Task: estimate the HSE06 result for monoclinic Ge2BiSbSe5 (Cm).
Answer: unit-cell volume 495.4 Å³ and number of formula units Z 2

Q: What does vdW-DF3-opt2 give for Ta3Te2 (I4/mmm)?
A: The unit-cell volume (10 atoms) is 222.4 Å³ and the volume per atom is 22.24 Å³.

Task: estimate the PBEsol result for tetragonal CuAu2Pd5 (I4/mmm).
Answer: unit-cell volume (16 atoms) 237.0 Å³

Q: What does PBEsol give for orthorhombic Mo6W5Ta (Immm)?
A: The unit-cell volume is 375.2 Å³ and the number of formula units Z is 2.

Q: What does HSE06 give for cubic ThSrF6 (Fm-3m)?
A: The unit-cell volume (Z = 4) is 807.6 Å³.

Task: estimate the SG4 result for trigonal Na2SnF6 (sodium hexafluorostannate) (P-31m).
Answer: unit-cell volume (Z = 1) 126.7 Å³ and volume per atom 14.08 Å³

Q: What does PBEsol give for tetragonal ZrY4 (I4/m)?
A: The unit-cell volume is 285.7 Å³, the number of atoms in the cell is 10 and the volume per atom is 28.57 Å³.

Task: estimate the r2SCAN result for tetragonal In2HgY (P4/mmm).
Answer: unit-cell volume (4 atoms) 95.96 Å³

Task: estimate the HSE06 result for CuGa3Bi2Se2 (P-4m2).
Answer: unit-cell volume 215.4 Å³ and number of atoms in the cell 8

Q: What does PET-MAD-S 1.6 (machine-learned potential) give for Sn3Ge3Pb2 (R3m)?
A: The unit-cell volume (hexagonal axes) is 774.5 Å³ and the number of formula units Z is 3.

Q: What does PET-OMat-S (machine-learned potential) give for tetragonal In2N (I4_1/amd)?
A: The unit-cell volume (Z = 4) is 216.8 Å³.

Q: What does r2SCAN+rVV10 give for rhombohedral InZn4Se5 (R3m)?
A: The unit-cell volume (hexagonal axes, Z = 3) is 727.2 Å³.

Q: What does WC give for orthorhombic Sn2Cu2Ni3Co (Fmmm)?
A: The unit-cell volume (32 atoms) is 410.1 Å³ and the volume per atom is 12.82 Å³.

Task: estimate the r2SCAN+U result for zircon-type titanium orthosilicate.
Answer: unit-cell volume 232.8 Å³ and number of formula units Z 4

Q: What does r2SCAN give for tetragonal AlIr5V4 (P4/mmm)?
A: The unit-cell volume (10 atoms) is 137.0 Å³.

Task: estimate the MACE-MPA-0 (machine-learned potential) result for CaNiPN (P4/nmm).
Answer: unit-cell volume (Z = 2) 110.0 Å³ and volume per atom 13.75 Å³